Task: estimate the GGA-PBEsol result for Fe2Co3MnNi2 (Pmmm).
Answer: unit-cell volume 86.69 Å³ and number of atoms in the cell 8